Calculated properties

Within HSE06 + spin-orbit coupling, holes in BiGeTe3 (space group P-31m) is found to have a highest power factor over relaxation time (with a coefficient of at least 100 microvolt per K, 300 K) of 6.5 ×10¹⁰ W/(m K² s) and a highest power factor over relaxation time (with a coefficient of at least 100 microvolt per K, 600 K) of 20 ×10¹⁰ W/(m K² s).

GdScS3 (gadolinium scandium sulfide) (space group Pnma, No. 62) (calculated at 300 K) was studied in r²SCAN, where its frequency below which heat is carried in 100 nm grains (50%) equals 65 cm-1 and its frequency below which heat is carried in 100 nm grains (90%) equals 250 cm-1.

Sc2CoPd intermetallic (space group P4/mmm, No. 123) was studied in r²SCAN (remark: metallic, and in good metals electrons carry most of the heat), where its bulk over shear modulus equals 2.04, its longitudinal sound speed equals 5.41 km/s, its transverse sound speed equals 2.95 km/s, its mean sound speed equals 3.29 km/s, its Debye temperature equals 383 K and its minimum lattice thermal conductivity equals 0.96 W/(m K).

ScPd14Au intermetallic (space group P4/mmm, No. 123) was studied in r²SCAN, where its mean Bader charge (Sc) equals 1.66 e, its mean Bader charge (Pd) equals -0.11 e and its mean Bader charge (Au) equals -0.16 e.